First-principles data

We ran PET-OMat-S+D3(BJ) (machine-learned potential) on Br1 Cl5 Rb2 Sn1 (I4mm, no. 107) and found that its cell volume is 540.0 Å³ and its number of atoms in the cell is 18. We ran MACE-MPA-0 (machine-learned potential) on Hf1 O6 Pb2 Ta1 (Fm-3m, no. 225) and found that its cell volume is 561.8 Å³ and its number of atoms in the cell is 40. We ran MACE-MPA-0+D3(BJ) (machine-learned potential) on TiZr3O8 (C222) and found that its cell volume is 335.3 Å³, its number of formula units Z is 2 and its volume per atom is 13.97 Å³. When MnNi15As4 (P4/mmm) is calculated with DFT-r2SCAN, the cell volume is 225.4 Å³, the number of formula units Z is 1 and the volume per atom is 11.27 Å³. When C1 In1 Nb1 Sc1 (P6_3mc, no. 186) is calculated with DFT-PBE, the cell volume (Z = 2) is 135.8 Å³. When Al1 As1 B1 N1 (R3m, no. 160) is calculated with PET-OMAD-S (machine-learned potential), the cell volume (hexagonal axes, Z = 3) is 148.4 Å³. When Au1 Cu1 Y2 (Amm2, no. 38) is calculated with DFT (LDA), the cell volume is 171.0 Å³ and the number of formula units Z is 2. When Ag1 Cl2 Cu1 (R-3m, no. 166) is calculated with PET-MAD-S 1.6 (machine-learned potential), the cell volume (hexagonal axes, Z = 3) is 223.3 Å³. We ran DFT-PBEsol on ordered V2Al0.75Ga0.25 (Immm, no. 71) and found that its cell volume is 329.6 Å³ and its number of atoms in the cell is 24. We ran MACE-MPA-0 (a learned potential that was trained on PBE), at its own relaxed structure and not DFT's on rock-salt BaO (Fm-3m) and found that its cell volume is 174.6 Å³ and its number of formula units Z is 4. When Cs1 F6 V1 (R-3m, no. 166) is calculated with r2SCAN+rVV10, the cell volume (hexagonal axes, Z = 3) is 404.6 Å³. We ran MS-B86bl on Au1 Ni1 Sn4 (P4/mmm, no. 123) and found that its cell volume (6 atoms) is 135.2 Å³ and its volume per atom is 22.53 Å³. When C1 Ge1 V3 (Cmcm, no. 63) is calculated with DFT-PBEsol, the cell volume (Z = 4) is 234.0 Å³. When GeS2 (I-42d) is calculated with DFT-HSE06, the cell volume is 296.0 Å³ and the number of formula units Z is 4. We ran DFT-r2SCAN on Al2 Ga1 Hf3 Pd1 Rh2 (Amm2, no. 38) and found that its cell volume is 303.5 Å³, its number of formula units Z is 2 and its volume per atom is 16.86 Å³. We ran EAM (force field) on Co1 Ni1 Pt2 (P4/mmm, no. 123) and found that its cell volume (4 atoms) is 51.00 Å³ and its volume per atom is 12.75 Å³. When Al1 Sn1 V4 (I422, no. 97) is calculated with DFT-PBEsol, the cell volume is 183.9 Å³, the number of formula units Z is 2 and the volume per atom is 15.33 Å³. We ran PET-MAD-S 1.6 (machine-learned potential) on C1 Si7 (P3m1, no. 156) and found that its cell volume is 140.5 Å³ and its number of atoms in the cell is 8. When F5 In1 Sn1 (Immm, no. 71) is calculated with DFT-r2SCAN, the cell volume is 287.3 Å³ and the number of formula units Z is 2. When Ga5 Ni1 Sn2 Tm2 (P4mm, no. 99) is calculated with DFT-PBE, the cell volume (Z = 1) is 205.6 Å³. We ran DFT-r2SCAN on La2 P1 Pt3 (R-3m, no. 166) and found that its cell volume (hexagonal axes, 18 atoms) is 349.4 Å³ and its volume per atom is 19.41 Å³. We ran DFT-r2SCAN on Hg1 Na2 S2 Se2 Si1 (C2, no. 5) and found that its cell volume (Z = 2) is 386.1 Å³. When ThSi2-type BaGe2 is calculated with DFT-HSE06, the cell volume (Z = 4) is 338.9 Å³. We ran DFT-r2SCAN on Ag3 Cs1 S2 (P-3m1, no. 164) and found that its cell volume (6 atoms) is 188.3 Å³. When As4 Ca4 F1 K1 Na4 O16 (I-4, no. 82) is calculated with DFT-r2SCAN, the cell volume is 801.6 Å³ and the number of atoms in the cell is 60. We ran DFT-r2SCAN on Pt1 Sb1 Y1 (P6_3mc, no. 186) and found that its cell volume is 134.8 Å³ and its number of atoms in the cell is 6. When Al2 Ga3 Sc1 (P-3m1, no. 164) is calculated with r2SCAN-L, the cell volume (Z = 1) is 102.7 Å³. When Pd1 Pt1 Te2 (R3m, no. 160) is calculated with r2SCAN+rVV10, the cell volume (hexagonal axes) is 275.1 Å³, the number of atoms in the cell is 12 and the volume per atom is 22.93 Å³. When Ge1 Nb1 Ti1 (P-62m, no. 189) is calculated with MS2, the cell volume (Z = 3) is 146.2 Å³ and the volume per atom is 16.24 Å³. We ran DFT-PBE on B4 Mn1 Mo1 (Pmmm, no. 47) and found that its cell volume is 49.80 Å³ and its number of atoms in the cell is 6. When Br6 Np1 Rb1 (C2/m, no. 12) is calculated with r2SCAN+rVV10, the cell volume (16 atoms) is 574.1 Å³ and the volume per atom is 35.88 Å³. When Mn1 Sn1 Zr1 (P-62m, no. 189) is calculated with DFT-r2SCAN, the cell volume (Z = 3) is 181.9 Å³ and the volume per atom is 20.21 Å³.